Calculated properties

We ran r2SCAN with HSE06 band edges on the Be vacancy in Cd4BeS5 (I-4, tetragonal) (in the growth environment that most promotes this defect) (remark: further charges may be stable) and found that its ΔH_f (E_F = E_VBM + E_g/2) is 2.09 eV.

When a native S interstitial in SrCa5S6 (C2/m, monoclinic) (in the growth environment that most promotes this defect) is calculated with r2SCAN with HSE06 band edges, the ΔH_f (E_F = E_VBM + E_g/2) is 1.69 eV.

We ran r2SCAN with HSE06 band edges on Y on Sr's site in KSrCoH6 (F-43m) (in equilibrium with the phases into which the crystal would decompose) (remark: further charges may be stable) and found that its ΔH_f (E_F = E_VBM + E_g/2) is -0.26 eV.

When an Er-for-Hg substitution in Ag2HgGeS4 (I-42m, tetragonal) (in the growth environment that most promotes this defect) is calculated with r2SCAN with HSE06 band edges, the ΔH_f (E_F = E_VBM + E_g/2) is 0.77 eV.